First-principles data

triclinic NaEu(C2O4)(SO3)·3H2O (space group P-1) / r2SCAN+rVV10 / average Bader volume per Na atom 8.4 Å³ / average Bader volume per Eu atom 14.5 Å³ / average Bader volume per H atom 2.0 Å³ / average Bader volume per C atom 4.9 Å³ / average Bader volume per S atom 13.1 Å³ / average Bader volume per O atom 16.1 Å³
Sc6SnSi2Se3 (space group C2/m) / DFT-r2SCAN / average Bader volume per Sc atom 11.7 Å³ / average Bader volume per Sn atom 34.7 Å³ / average Bader volume per Si atom 30.9 Å³ / average Bader volume per Se atom 30.3 Å³
monoclinic RbCs2Ge2Br7 (space group C2/m) / r2SCAN+rVV10 / average Bader volume per Cs atom 40.0 Å³ / average Bader volume per Rb atom 31.2 Å³ / average Bader volume per Ge atom 17.1 Å³ / average Bader volume per Br atom 39.4 Å³
orthorhombic YSc5Ir6 intermetallic (space group Cmmm) / DFT-r2SCAN / average Bader volume per Y atom 12.7 Å³ / average Bader volume per Sc atom 9.6 Å³ / average Bader volume per Ir atom 24.2 Å³
K3Y(BO3)2 (space group Pnnm) / DFT-r2SCAN / average Bader volume per K atom 19.2 Å³ / average Bader volume per Y atom 12.3 Å³ / average Bader volume per B atom 1.8 Å³ / average Bader volume per O atom 17.1 Å³
tetragonal Ca4PS2Cl (space group I4/mmm) / DFT-r2SCAN / average Bader volume per Ca atom 13.7 Å³ / average Bader volume per P atom 37.7 Å³ / average Bader volume per S atom 34.3 Å³ / average Bader volume per Cl atom 29.8 Å³
orthorhombic LaNi3Cu intermetallic (space group Imma) / DFT-r2SCAN / average Bader volume per La atom 21.5 Å³ / average Bader volume per Ni atom 14.5 Å³ / average Bader volume per Cu atom 15.3 Å³
monoclinic HgCsBr2F (space group P2_1/m) / r2SCAN+rVV10 / average Bader volume per Cs atom 36.1 Å³ / average Bader volume per Hg atom 22.5 Å³ / average Bader volume per Br atom 36.6 Å³ / average Bader volume per F atom 16.5 Å³
orthorhombic Y6Rh5Pd intermetallic (space group Cmmm) / DFT-r2SCAN / average Bader volume per Y atom 14.7 Å³ / average Bader volume per Rh atom 25.8 Å³ / average Bader volume per Pd atom 25.0 Å³
cubic Cu7Al intermetallic (space group Fm-3m) / DFT-r2SCAN / average Bader volume per Cu atom 12.4 Å³ / average Bader volume per Al atom 7.1 Å³
Hf4Nb2Sn3C3 (space group C2/c) / DFT-r2SCAN / average Bader volume per Hf atom 13.5 Å³ / average Bader volume per Nb atom 14.7 Å³ / average Bader volume per Sn atom 25.9 Å³ / average Bader volume per C atom 13.2 Å³
orthorhombic Sr2RhAu intermetallic (space group Amm2) / DFT-r2SCAN / average Bader volume per Sr atom 20.8 Å³ / average Bader volume per Rh atom 34.1 Å³ / average Bader volume per Au atom 34.4 Å³
tetragonal HfTiTaNb intermetallic (space group P4mm) / DFT-r2SCAN / average Bader volume per Hf atom 19.6 Å³ / average Bader volume per Ti atom 14.5 Å³ / average Bader volume per Ta atom 22.0 Å³ / average Bader volume per Nb atom 20.1 Å³
tetragonal Sr5Sb2OS (space group P4/mmm) / r2SCAN+rVV10 / average Bader volume per Sr atom 20.3 Å³ / average Bader volume per Sb atom 54.7 Å³ / average Bader volume per O atom 16.5 Å³ / average Bader volume per S atom 45.5 Å³
tetragonal Ba2MgGa7 intermetallic (space group P-4m2) / DFT-r2SCAN / average Bader volume per Ba atom 26.6 Å³ / average Bader volume per Mg atom 8.0 Å³ / average Bader volume per Ga atom 24.1 Å³
Pt5Sb2 (space group Cmcm) / DFT-r2SCAN / average Bader volume per Pt atom 18.4 Å³ / average Bader volume per Sb atom 17.4 Å³
rhombohedral Nb2MnCo3 intermetallic (space group R-3m) / DFT-r2SCAN / average Bader volume per Nb atom 14.5 Å³ / average Bader volume per Mn atom 11.7 Å³ / average Bader volume per Co atom 12.8 Å³
triclinic C13H10AgF3N4O3S (space group P-1) / r2SCAN+rVV10 / average Bader volume per F atom 15.2 Å³
monoclinic PdNi3TiZrHfAs4 (space group Pm) / DFT-r2SCAN / average Bader volume per Hf atom 13.6 Å³ / average Bader volume per Zr atom 13.5 Å³ / average Bader volume per Ti atom 10.4 Å³ / average Bader volume per Ni atom 13.1 Å³ / average Bader volume per Pd atom 16.9 Å³ / average Bader volume per As atom 20.3 Å³
tetragonal Hf2Ga3 intermetallic (space group P4/m) / DFT-r2SCAN / average Bader volume per Hf atom 15.8 Å³ / average Bader volume per Ga atom 19.0 Å³
orthorhombic In3Au2AgY2Sr (space group Amm2) / DFT-r2SCAN / average Bader volume per Sr atom 18.2 Å³ / average Bader volume per Y atom 16.6 Å³ / average Bader volume per Ag atom 23.4 Å³ / average Bader volume per Au atom 31.0 Å³ / average Bader volume per In atom 26.0 Å³
tetragonal FeAgAl2 intermetallic (space group P4/mmm) / DFT-r2SCAN / average Bader volume per Fe atom 19.7 Å³ / average Bader volume per Ag atom 20.5 Å³ / average Bader volume per Al atom 7.9 Å³
rhombohedral Zr2RuZn3 intermetallic (space group R-3m) / DFT-r2SCAN / average Bader volume per Zr atom 15.7 Å³ / average Bader volume per Ru atom 21.2 Å³ / average Bader volume per Zn atom 15.1 Å³
hexagonal RbVBr3 (rubidium vanadium bromide) (space group P6_3/mmc) / r2SCAN+U+rVV10 / average Bader volume per Rb atom 29.3 Å³ / average Bader volume per V atom 11.7 Å³ / average Bader volume per Br atom 35.6 Å³
tetragonal Ti5CuIn4 intermetallic (space group P4/mmm) / DFT-r2SCAN / average Bader volume per Ti atom 13.3 Å³ / average Bader volume per Cu atom 18.4 Å³ / average Bader volume per In atom 24.0 Å³
FeNbO4 (space group C2/m) / r2SCAN+U / average Bader volume per Fe atom 7.8 Å³ / average Bader volume per Nb atom 9.5 Å³ / average Bader volume per O atom 14.6 Å³
hexagonal ditantalum nitride (space group P-31m) / DFT-r2SCAN / average Bader volume per Ta atom 15.1 Å³ / average Bader volume per N atom 9.6 Å³
Zr6CBi (space group R-3) / DFT-r2SCAN / average Bader volume per Zr atom 20.6 Å³ / average Bader volume per C atom 15.1 Å³ / average Bader volume per Bi atom 32.8 Å³
monoclinic ErI3O9 (space group P2_1/c) / DFT-r2SCAN / average Bader volume per Er atom 12.5 Å³ / average Bader volume per I atom 16.4 Å³ / average Bader volume per O atom 15.0 Å³
monoclinic Fe3CoCa2Sr2O12 (space group Pm) / r2SCAN+U / average Bader volume per Sr atom 14.7 Å³ / average Bader volume per Ca atom 11.5 Å³ / average Bader volume per Co atom 6.9 Å³ / average Bader volume per Fe atom 6.7 Å³ / average Bader volume per O atom 11.9 Å³
orthorhombic U3Fe4Ge4 (uranium iron germanide) (space group Immm) / DFT-r2SCAN / average Bader volume per U atom 21.0 Å³ / average Bader volume per Fe atom 13.5 Å³ / average Bader volume per Ge atom 19.3 Å³
Li2BiS3 (space group P-1) / DFT-r2SCAN / average Bader volume per Li atom 3.9 Å³ / average Bader volume per Bi atom 24.2 Å³ / average Bader volume per S atom 32.9 Å³